[HSE06 + spin-orbit coupling] orthorhombic Ag1 O7 Se2 Ta1 (space group Cmcm, No. 63), conduction electrons: thermopower at 600 K for a doping level of 1e+18 cm⁻³ = -709 μV/K, thermopower at 600 K for a doping level of 1e+19 cm⁻³ = -511 μV/K, thermopower at 600 K for a doping level of 1e+20 cm⁻³ = -313 μV/K, thermopower at 600 K for a doping level of 1e+21 cm⁻³ = -127 μV/K
[hybrid DFT (HSE06)] cubic Y-Sc-In compound Y3ScIn4 (space group Im-3m, No. 229), at the lattice parameters of Y3ScAl4: calculated electronic band gap = 0.00 eV
[r²SCAN+rVV10 shifted to the HSE06 gap] triclinic C14H12ClNO2 (space group P-1, No. 2): direct absorption onset at α = 1 μm⁻¹ = 4.11 eV, calculated onset–gap separation (E_onset − E_gap) = 0.04 eV, direct absorption onset at α = 10 μm⁻¹ = 4.15 eV, absorption coefficient at 589 nm from direct transitions = 0.00 per μm, η_max of an ideal 0.5 μm thick solar cell (direct transitions only) = 0.0 %
[r²SCAN+rVV10] triclinic C13H18BrNO2S (space group P-1, No. 2): number of 2p electrons per carbon atom in filled states = 2.9, DOS-weighted average of E − E_VBM over occupied C 2p states = -4.10 eV, number of 1s electrons per hydrogen atom in filled states = 0.7, DOS-weighted average of E − E_VBM over occupied H 1s states = -4.65 eV, number of 2p electrons per oxygen atom in filled states = 4.8, DOS-weighted average of E − E_VBM over occupied O 2p states = -3.15 eV
[DFT (r2SCAN)] Cu2MgSiS4 (space group Pmn21), at 300 K: lattice heat conductivity = 4.7 W/mK, κL (isotopically pure) = 4.8 W/mK, lattice thermal conductivity at a grain size of 100 nm = 2.2 W/mK, lattice thermal diffusivity = 2.5 mm²/s, CV = 1.93 MJ/(m³ K), anharmonic linewidth/frequency (heat-capacity-weighted, %) = 2.7
[r²SCAN+U] orthorhombic Mn2 O4 Si1 (space group Pnma, No. 62): mean net atomic charge of Mn from Bader analysis = 1.56 e, mean net atomic charge of Si from Bader analysis = 3.29 e, mean net atomic charge of O from Bader analysis = -1.60 e
[DFT (r2SCAN)] anatase TiO2 (space group I41/amd), N on O's site next to interstitial H: metastable (+5/+4) CTL above the VBM = 1.51 eV, metastable (+4/+3) CTL above the VBM = 1.11 eV, metastable (+3/+2) CTL above the VBM = 1.03 eV, metastable (+2/+1) CTL above the VBM = 1.49 eV, metastable (+1/0) CTL above the VBM = 0.67 eV
[DFT (PBEsol)] RbBaAs (space group P4/nmm) (remark: doubtful: two programs disagree under PBEsol): directional harmonic mean hole mass ⟨1/mh*⟩⁻¹ = 1.334 m_0
[r²SCAN+rVV10] rhombohedral As1 P1 (space group R-3m, No. 166): arsenic 4s density of states at the Fermi energy per eV per arsenic atom = 0.012, arsenic 4p density of states at the Fermi energy per eV per arsenic atom = 0.10, phosphorus 3p density of states at the Fermi energy per eV per phosphorus atom = 0.056
[DFT (r2SCAN)] hexagonal barium rhodium germanide (BaRh6Ge4) (space group P-6m2, No. 187): ρ × λ (worst axis) = 25.3 ×10⁻¹⁶ Ω m²
[DFT (r2SCAN)] Th(AsO4)Cl (space group C2/m): single-crystal elastic constant C46 = 1.4 GPa
[DFT (r2SCAN)] SnSi7N10 (space group Pc): calculated electronic band gap = 3.11 eV
[r²SCAN+U+rVV10 shifted to the HSE06 gap] trigonal cerium vanadium iodide (CeVI6) (space group P-31m, No. 162): ordinary refractive index at 589 nm = 2.19, RI at 589 nm (along c) = 2.38
[DFT (r2SCAN)] rhombohedral Y-Sc-Au-Ga compound YScAu4Ga2 (space group R-3m, No. 166): hyperbolic bandwidth = 0.00 eV, interband ε2 averaged over 800–2500 nm = 44
[r²SCAN + spin-orbit coupling] β-AgVO3 (space group Cm), holes (remark: The holes are so heavy that they may hop rather than move in bands, which the calculation assumes): thermopower at 900 K for a doping level of 1e+18 cm⁻³ = 816 μV/K, thermopower at 900 K for a doping level of 1e+19 cm⁻³ = 624 μV/K, thermopower at 900 K for a doping level of 1e+20 cm⁻³ = 426 μV/K, thermopower at 900 K for a doping level of 1e+21 cm⁻³ = 226 μV/K
[DFT (r2SCAN)] orthorhombic Al1 Ge2 Mn2 Si1 Sm1 Y1 (space group Amm2, No. 38): D_calc = 5.93 g/cm^3, decomposition energy (negative if stable) = 50 meV atom⁻¹, D(EF) = 0.41 per eV per atom
[r²SCAN+rVV10] triclinic C11H23FeN2SSi2 (space group P-1, No. 2): electron effective mass for density of states calculations = 16 m_0, 300 K effective density of conduction-band states NC = 1.6e+21 cm⁻³, energy distance to the next-lowest conduction band with the same spin orientation = 0.21 eV, effective hole mass = 36 m_0, valence-band density-of-states effective mass = 11 m_0, valence band effective density of states Nv at 300 K = 9.6e+20 cm⁻³
[SOGGA] tetragonal La-Y-Ag-Au compound LaY3AgAu (space group I4/mmm, No. 139): density of states within about 0.4 eV of the Fermi energy = 1.043 states/eV per atom, mixing energy relative to LaY3Ag2 and LaY3Au2 in the P4/mmm structure = -2.487 meV atom⁻¹
[r²SCAN + spin-orbit coupling] orthorhombic Cr-Co-Pt compound CrCo2Pt3 (space group Cmmm, No. 65): orbital contribution to the Cr magnetic moment with spins oriented along the a axis = 0.059 μB
[r²SCAN+D3(BJ)] TiMo2S3Se3 (space group Cm), sheet, 2 layers: energy of cleavage = 0.48 J m-2
[r²SCAN+rVV10] monoclinic Cu2SiSe3 (010)/tetragonal Na3PaF8 (110) stack: work of separation = 0.675 J m-2, shortest film–substrate distance = 1.63 Å, dipole potential step across the interface = 1.38 eV
[DFT (PBEsol)] orthorhombic La-Pd-Cu compound La4PdCu3 (space group Pmm2, No. 25): D_calc = 7.37 g/cm^3, decomposition energy (negative if stable) = 17 meV atom⁻¹, D(EF) = 0.96 per eV per atom
[Boltzmann transport at a constant relaxation time (r²SCAN's bands fitted to HSE06's, with spin-orbit coupling)] tetragonal copper molybdenum oxide (Cu2MoO4) (space group I-4, No. 82), temperature: 900, bands: hse06, doping: 19: Seebeck coefficient at 900 K and a hole concentration of 10¹⁹ cm⁻³ in the constant relaxation time approximation = 633 μV/K, m*_cond (10¹⁹ holes/cm³, 900 K) = 6.51 m_0, complexity factor at 900 K under 10¹⁹ cm⁻³ hole doping = 0.6, maximum p-type power factor at 900 K (τ = 10 fs) = 22.5 μW/(cm K²), maximum p-type power factor along the best axis at 900 K (τ = 10 fs) = 23.3 μW/(cm K²), p-type PF_best/PF_worst at 900 K and the optimal doping for the best axis = 1.1
[SG4] CaBiAsO6 (space group P312), +1% biaxial strain in the (11-20) plane: average ε∞ = 4.241, n_avg (long-wavelength limit, mean over directions) = 2.059
[DFT (r2SCAN)] orthorhombic silver platinum indium oxide (AgPtInO4) (space group Imma, No. 74): energy offset between the first and second valence bands = 0.36 eV
[r²SCAN+rVV10] monoclinic barium arsenide (BaAs2) (space group Pc, No. 7): energy offset between the first and second valence bands = 0.00 eV
[hybrid DFT (HSE06)] orthorhombic lanthanum neptunium telluride (LaNpTe6) (space group Amm2, No. 38): calculated electronic band gap = 0.00 eV
[hybrid DFT (HSE06)] non-crystalline La20Al20O60, Ag in an interstitial position (Ag_i), averaged over sites (remark: this method missed its lab check; a learned potential made the glass): vertical charge transition level above the VBM, charge 0 to -1 = 4.97 eV, Ec − E_vert(0→-1) = 0.30 eV, vertical charge transition level above the VBM, charge -1 to 0 = 2.45 eV, Ec − E_vert(-1→0) = 2.82 eV
[DFT (PBEsol)] hexagonal scandium zirconium cobalt antimonide (Sc3Zr3CoSb2) (space group P-62m, No. 189): atomic volume = 20.8 A^3/atom
[DFT (r2SCAN)] monoclinic barium silver bismuth sulfide (Ba2Ag5BiS6) (space group C2/m, No. 12): average ε∞ = 7.620, n_avg (long-wavelength limit, mean over directions) = 2.760
[r²SCAN+rVV10] orthorhombic potassium plutonium chloride (K2PuCl5) (space group Pnma, No. 62): magnetic moment = 0.62 μB/atom
[DFT (r2SCAN)] tetragonal Mg-Hf-Rh compound Mg3HfRh4 (space group P4/mmm, No. 123): modulus of elasticity in shear = 75.0 GPa, Young's modulus E = 192 GPa, Poisson's coefficient ν = 0.28, D_calc = 9.00 g/cm^3, bulk modulus (K) = 145 GPa, elastic anisotropy (universal index) = 0.02